Simulation summary

Within DFT (r2SCAN), tetragonal Ti$_4$MoSe$_4$ (titanium molybdenum selenide) (space group I4/m, no. 87) is found to have a states at the Fermi level per eV per atom of its element (Ti 3d) of 0.83, a states at the Fermi level per eV per atom of its element (Mo 4d) of 0.20 and a states at the Fermi level per eV per atom of its element (Se 4p) of 0.063. Within DFT (r2SCAN), orthorhombic Nb-Ni-Al compound Nb$_2$Ni$_2$Al (space group Cmmm, no. 65) is found to have a states at the Fermi level per eV per atom of its element (Nb 4d) of 0.81, a states at the Fermi level per eV per atom of its element (Ni 3d) of 0.46 and a states at the Fermi level per eV per atom of its element (Al 3p) of 0.20. orthorhombic Ca-Au-Ga compound CaAuGa$_2$ (space group Cmcm, no. 63) was studied in DFT (r2SCAN), where its states at the Fermi level per eV per atom of its element (Ca 3d) equals 0.26, its states at the Fermi level per eV per atom of its element (Au 5d) equals 0.070, its states at the Fermi level per eV per atom of its element (Ga 4s) equals 0.041 and its states at the Fermi level per eV per atom of its element (Ga 4p) equals 0.28. Within DFT (r2SCAN), tetragonal Zr-Ni-Zn compound ZrNi$_4$Zn$_8$ (space group I4/mmm, no. 139) is found to have a states at the Fermi level per eV per atom of its element (Zr 4d) of 1.87, a states at the Fermi level per eV per atom of its element (Ni 3d) of 0.62 and a states at the Fermi level per eV per atom of its element (Zn 3d) of 0.014.